Simulation summary

When monoclinic TlMoF6 in C2/m is calculated with r2SCAN+U, the other spins edge below the valence band top is 1.51 eV and the other spins edge above the conduction band bottom is 0.54 eV.
We ran r2SCAN+U on trigonal AcMgPuO6 in P312 and found that its other spins edge below the valence band top is 0.00 eV and its other spins edge above the conduction band bottom is 0.23 eV.
We ran r2SCAN+U on rhombohedral Rb2Nb6VCl18 in R-3 and found that its other spins edge below the valence band top is 0.01 eV and its other spins edge above the conduction band bottom is 0.00 eV.